Simulation summary

1. tetragonal Al4Ba2Ga3In (P-4m2): r2SCAN reflectance (450 nm) 63 %, reflectance (550 nm) 59 %, reflectance (633 nm) 58 %, reflectance (650 nm) 58 %
2. tetragonal Mg3Pd12Ti (P4/mmm): r2SCAN states at the Fermi level per eV per atom of its element (Ti 3d) 0.95, states at the Fermi level per eV per atom of its element (Pd 4d) 0.87
3. monoclinic Ca2O8Zr3 (C2/m), holes: r²SCAN with spin–orbit coupling Seebeck coefficient at 600 K (doping 1e+18 per cm³) 804 μV/K, Seebeck coefficient at 600 K (doping 1e+19 per cm³) 605 μV/K, Seebeck coefficient at 600 K (doping 1e+20 per cm³) 407 μV/K, Seebeck coefficient at 600 K (doping 1e+21 per cm³) 209 μV/K
4. Zn2SiO4 (I-42d), Zn on Si's site: r²SCAN with HSE06 band edges (remark: further charges may be stable) unpaired electrons (charge 0) 2, unpaired electrons (charge -1) 1, unpaired electrons (charge -2) 0.00
5. tetragonal AuBa5Zn4 (P4/mmm): r2SCAN width of hyperbolic range 0.00 eV, mean interband ε2 from 800 to 2500 nm 20
6. monoclinic Bi2Co3Se2 (C2/m): r²SCAN+rVV10 formation energy -0.07 eV per atom
7. Ruddlesden-Popper Ba2ZrS4(110)/hexagonal tungsten diselenide (0001) stack: r²SCAN+rVV10 work of separation 0.220 J/m², shortest distance across 3.16 Å, interface dipole -0.0407 eV
8. SrCa2Pd2 (P4/mbm): r2SCAN states at the Fermi level per eV per atom of its element (Sr 4d) 0.42, states at the Fermi level per eV per atom of its element (Ca 3d) 0.21, states at the Fermi level per eV per atom of its element (Pd 4d) 0.060